Simulation summary

With r²SCAN, we obtain for intermetallic BaMg2In4Al (space group R-3m, No. 166) a wavelength at the reflectance minimum of 430 nm and a reflectivity at the bottom of the spectral dip of 70 %.
Calculations on Hf6CuP2 (space group P-62m) with r²SCAN yield a Re ε_r at 633 nm wavelength of 3.7 and an imaginary part of the dielectric function at 633 nm of 23.
Calculations on tetragonal spinel LiZnNbO4 with HSE06 yield a calculated smallest direct gap of 4.72 eV and a calculated electronic band gap E_g with SOC included of 4.58 eV.
Calculations on ZnTe6O13 (space group R-3, No. 148) with r²SCAN yield a mean net atomic charge of Zn from Bader analysis of 1.45 e, a mean net atomic charge of Te from Bader analysis of 2.43 e and a mean net atomic charge of O from Bader analysis of -1.23 e.
Calculations on barium strontium oxide (Ba3SrO8) (space group Imm2, No. 44) with r²SCAN yield an ε_∞ (isotropic average) of 2.857 and a n_∞ (orientational average) of 1.690.
With r2SCAN+rVV10, we obtain for C10H5IO3 (space group P-1, No. 2) an elastic stiffness constant C45 of -0.2 GPa, an elastic stiffness constant C46 of 0.3 GPa and an elastic stiffness constant C56 of 0.6 GPa.
With r²SCAN, we obtain for niobium ruthenium boride (NbRuB) (space group P-62m, No. 189) a plasma energy ħω_p of 3.95 eV, a Fermi velocity v_F (rms) of 3.65 ×10⁵ m/s, a λ × ρ_0 of 12.1 ×10⁻¹⁶ Ω m², an ω_p,min of 2.26 eV, a largest principal value of ω_p of 6.05 eV and a ρλ product along the best axis of 5.35 ×10⁻¹⁶ Ω m².
Calculations on Sc2NiAu (space group Fm-3m) with r²SCAN yield a ΔH_f of -0.6 eV/atom.
Calculations on intermetallic Pd8In (space group I4/mmm, No. 139) with BEEF-vdW (remark: doubtful: it includes the strain energy of another functional's geometry) yield a ΔH_f of -0.2 eV/atom.
Calculations on the (10-11) surface of magnesium nickel oxide (MgNi4O8) (space group R-3m, No. 166) (terminated by O over O and MgNi2, from the bulk band edges) with r2SCAN+U yield a surface electron affinity (EA) of 6.0 eV.
With r²SCAN, we obtain for GeSiO4 (space group P3_121, No. 152) an ordinary refractive index of 1.617 and a refractive index for light polarized along the c axis of 1.633.
Calculations on La6N3S4Cl (space group Pnma, No. 62) with r²SCAN yield a mean net atomic charge of La from Bader analysis of 1.88 e, a mean net atomic charge of N from Bader analysis of -1.70 e, a mean net atomic charge of S from Bader analysis of -1.33 e and a mean net atomic charge of Cl from Bader analysis of -0.82 e.